formula & space group & case & theory & surface energy [J/m2] \\
\hline
MnPtSb & F-43m & (100) surface & r2SCAN meta-GGA & 1.2 \\